According to HSE06, K15Ga7Al8O28(NH2)F3 (P1, triclinic) has a conventional cell volume (Z = 1) of 961.3 Å³.